First-principles data

We ran r²SCAN+rVV10 on Fr₂NaAlSb₂ (Ibam, #72) and found that its hull distance is 0.0 meV per atom, its theoretical density is 5.46 g/cc and its SOC-corrected formation energy is -0.609 eV per atom.
When CaSO₄·2H₂O (C2/c, #15) is calculated with r²SCAN+rVV10, the hull distance is 19 meV per atom, the E_coh is 4.38 eV per atom and the theoretical density is 2.39 g/cc. Measurements on it find a density of 2310 kg/m³ (gypsum, X-ray density).
We ran r²SCAN+rVV10 on AgAuC₄S₄O₁₂F₁₂ (C2/c, #15) and found that its hull distance is 193 meV per atom, its E_coh is 4.15 eV per atom, its theoretical density is 3.42 g/cc and its SOC-corrected formation energy is -1.363 eV per atom.
When K₂NaPuO₅ (Immm, #71) is calculated with r2SCAN, the hull distance is 68 meV per atom, the E_coh is 4.43 eV per atom, the theoretical density is 4.55 g/cc and the SOC-corrected formation energy is -2.252 eV per atom.
When Cs₂SrPuO₆ (Fm3̄m, #225) is calculated with r2SCAN, the hull distance is 54 meV per atom, the E_coh is 4.66 eV per atom, the theoretical density is 6.29 g/cc and the SOC-corrected formation energy is -2.393 eV per atom.
We ran r²SCAN+rVV10 on C13H12N4O9S (P-1) and found that its hull distance is 358 meV per atom, its E_coh is 4.85 eV per atom and its theoretical density is 1.80 g/cc.
We ran r²SCAN+rVV10 on GeI2O6F2 (P21) and found that its hull distance is 0.0 meV per atom, its E_coh is 3.42 eV per atom, its theoretical density is 5.25 g/cc and its SOC-corrected formation energy is -1.055 eV per atom.
We ran r²SCAN+rVV10 on CsRb3Au6S5 (P31m) and found that its hull distance is 12 meV per atom, its E_coh is 3.48 eV per atom, its theoretical density is 6.57 g/cc and its SOC-corrected formation energy is -0.696 eV per atom.
We ran r²SCAN+rVV10 on Rb₆I₂Cl₃ (C2/m, #12) and found that its hull distance is 48 meV per atom, its E_coh is 2.89 eV per atom, its theoretical density is 2.96 g/cc and its SOC-corrected formation energy is -1.814 eV per atom.
We ran r2SCAN on Cs₂TlAsF₆ (Fm3̄m, #225) and found that its hull distance is 74 meV per atom, its E_coh is 3.61 eV per atom, its theoretical density is 5.25 g/cc and its SOC-corrected formation energy is -2.436 eV per atom.
We ran r2SCAN on Ga2(SeO4)3 (R-3) and found that its hull distance is 0.0 meV per atom, its E_coh is 3.82 eV per atom and its theoretical density is 4.08 g/cc. Measurements on it find a density of 4.13 g/cm³ (rhombohedral, powder, X-ray density).
We ran r2SCAN on AgCrHfSe₄ (Imma, #74) and found that its hull distance is 10 meV per atom, its E_coh is 4.25 eV per atom, its theoretical density is 6.58 g/cc and its SOC-corrected formation energy is -0.985 eV per atom.
When CsCrP₂O₇ (P2₁/c, #14) is calculated with r²SCAN+U, the hull distance is 0.0 meV per atom and the theoretical density is 3.88 g/cc.
We ran r²SCAN+U+rVV10 on RbK₂MnCl₆ (P2₁/c, #14) and found that its hull distance is 53 meV per atom and its theoretical density is 2.51 g/cc.
We ran r2SCAN on Pb3Ga3SbSi2O14 (P321) and found that its hull distance is 0.0 meV per atom, its E_coh is 5.08 eV per atom, its theoretical density is 6.63 g/cc and its SOC-corrected formation energy is -2.050 eV per atom.
When C₁₈H₂₆N₄O₁₂Zn (P1̄, #2) is calculated with r²SCAN+rVV10, the hull distance is 141 meV per atom, the E_coh is 4.72 eV per atom and the theoretical density is 1.81 g/cc.